First-principles data

tungsten vanadium nitride (W₂VN₃) (space group Pmn2₁) was studied in PET-OMat-S (machine-learned potential), where its unit-cell volume equals 117.8 Å³ and its number of formula units Z equals 2.
Within r2SCAN+D3(BJ), SnSe2 (space group R-3m) is found to have a unit-cell volume (hexagonal axes, Z = 3) of 240.5 Å³ and a volume per atom of 26.73 Å³.
V2Rh3Pt (space group Cmmm) was studied in DFT-r2SCAN, where its unit-cell volume (12 atoms) equals 164.8 Å³.
YNi₃GaBi intermetallic (space group P6̄m2) was studied in SevenNet-l3i5 (machine-learned potential), where its unit-cell volume (Z = 1) equals 103.7 Å³ and its volume per atom equals 17.29 Å³.
Within DFT (LDA), Ta5VC6 (space group C2/m) is found to have a unit-cell volume of 250.9 Å³ and a number of formula units Z of 2.
MnFeSn₂ intermetallic (space group Fm3̄m) was studied in DFT-r2SCAN, where its unit-cell volume equals 300.3 Å³ and its number of atoms in the cell equals 16.
Within PET-MAD-S 1.6 (machine-learned potential), scandium aluminum nitride (ScAl₃N₄) (space group Cm) is found to have a unit-cell volume of 181.9 Å³ and a number of atoms in the cell of 16.
Ta₂Co intermetallic (space group I4/mcm) was studied in EAM (force field), where its unit-cell volume (12 atoms) equals 188.8 Å³ and its volume per atom equals 15.73 Å³.